Calculated properties

| Compound | Symmetry | System | Method | Remark | Result |
|---|---|---|---|---|---|
| BaAg12 | I4/mmm | - | r²SCAN | - | volume 19.9 Å³/atom |
| La2SbAs | R-3m | - | r2SCAN+rVV10 | - | elastic constant (C11) 110 GPa; elastic constant (C12) 33.5 GPa; elastic constant (C13) 46.7 GPa; elastic constant (C33) 99.7 GPa; elastic constant (C44) 53.1 GPa; elastic constant (C14) 18.3 GPa |
| LiYCl4 | I4_1/a | - | r²SCAN | - | distance to the next valence band 0.00 eV |
| VCo3Pd2 | P-62m | - | r²SCAN | - | net moment 0.69 μB/atom |
| Ti3Cu4In | P4/mmm | - | r²SCAN | - | volume 14.7 Å³/atom |
| zinc-blende ZnTe | - | Te_{Zn} defect, in the growth environment that most promotes this defect | r2SCAN+rVV10 with HSE06 band edges | - | formation energy with Fermi level at valence band top (charge +2) 1.17 eV; formation energy with Fermi level at valence band top (charge +1) 1.33 eV; formation energy with Fermi level at valence band top (charge 0) 1.92 eV; formation energy with Fermi level at valence band top (charge -1) 3.34 eV; formation energy with Fermi level at valence band top (charge -2) 4.84 eV |
| AlHf2NbO8 | I-4m2 | -2.4% biaxial strain in the (001) plane, other dimensions held | r²SCAN | - | computed smallest direct gap 2.926 eV |
| LaRuGe | P4/nmm | (100)-oriented surface, slab thickness = 8.6 Å | r²SCAN | - | mean distance to the nearest neighbour 2.599 Å; distance between the film's outermost nuclei 7.031 Å; shortest distance between two atoms 2.471 Å |
| Ba3Ce2ThBi6 | C2/m | - | r2SCAN+rVV10 | - | electrons per atom (filled shells, Th 5f) 0.5; band centre from the Fermi level (filled shells, Th 5f) -0.70 eV; electrons per atom (filled shells, Bi 6s) 1.7; band centre from the Fermi level (filled shells, Bi 6s) -9.83 eV; electrons per atom (filled shells, Bi 6p) 4.1; band centre from the Fermi level (filled shells, Bi 6p) -1.28 eV |
| RbMgCrBr6 | P312 | - | PBEsol+DMFT | - | largest lasting moment of a d shell in the paramagnet 3.162 μB; largest instantaneous moment of a d shell 3.330 μB |
| Ba3RhIn3 | C2/m | - | r²SCAN | - | states at the Fermi level per eV per atom of its element (Ba 5d) 0.43; states at the Fermi level per eV per atom of its element (Rh 4d) 0.49; states at the Fermi level per eV per atom of its element (In 5s) 0.038; states at the Fermi level per eV per atom of its element (In 5p) 0.61 |
| La2YAg | I4/mmm | - | r²SCAN | - | energy of formation -0.12 eV/atom |
| magnesium selenate | Cmcm | calculated at 300 K | r²SCAN | - | cubic forces at classical thermal displacements percent of harmonic 14; four phonon percent of heat carrying phonons scattering 5; tunnelling percent of conductivity 4 |
| a-Hf0.57Al0.31Si0.06Ti0.06O1.845 | - | - | r2SCAN+rVV10 | a learned potential made the glass | Cahill-Pohl minimum thermal conductivity at 300 K 1.0 W/(m K); Cahill-Pohl minimum thermal conductivity at high temperature 1.2 W/(m K); longitudinal speed of sound 5.29 km/s; transverse speed of sound 2.85 km/s |
| V13Pd3 | Amm2 | - | r²SCAN | - | electrons per atom (filled shells, V 3d) 4.0; band centre from the Fermi level (filled shells, V 3d) -1.60 eV; electrons per atom (filled shells, Pd 4d) 9.1; band centre from the Fermi level (filled shells, Pd 4d) -4.18 eV |
| bismuth cobaltate | Pnma | - | r²SCAN | - | magnon bandwidth 91 meV |
| Ti4WN5 | I4/m | - | r²SCAN | - | density 7.72 g/cm³; cohesive energy 6.63 eV/atom; states at Fermi level 0.41 per eV per atom |
| aluminium diboride | P6/mmm | Pt_{Al} defect, 1 out of 24 | r2SCAN+SOC | - | density of states within about 0.4 eV of the Fermi level 0.131 states/eV per atom |
| KScSiS4 | P2_1 | - | r²SCAN | - | electrons per atom (filled shells, K 3p) 6.0; band centre from the valence band top (filled shells, K 3p) -12.92 eV; electrons per atom (filled shells, Sc 3d) 1.5; electrons per atom (filled shells, Si 3p) 2.2; electrons per atom (filled shells, S 3p) 4.8; band centre from the valence band top (filled shells, S 3p) -1.98 eV |
| Ba2BiIrO6 | P-1 | - | r²SCAN | - | energy above hull 20 meV/atom; cohesive energy 4.96 eV/atom; density 8.39 g/cm³; formation energy with spin-orbit coupling -1.872 eV/atom |
| Li8N2Po | I4_1md | - | r²SCAN | - | energy of formation -0.62 eV/atom |
| Rh(001) on TiO2(110) (brookite structure) | - | - | r2SCAN+rVV10 | this method failed a lab check: a work of adhesion's change between two substrates | work of separation 1.65 J/m²; work of adhesion (at most twice the metal's surface energy) 1.65 J/m²; contact angle 118 degrees |
| amorphous Hf60Zr33Sr7 oxide | - | - | r2SCAN+rVV10 | a learned potential made the glass | density 7.79 g/cm³ |
| Sc2InGaN4 | P2/m | +2.4% biaxial strain in the (001) plane | GGA-PBEsol | - | volume 11.5 Å³/atom |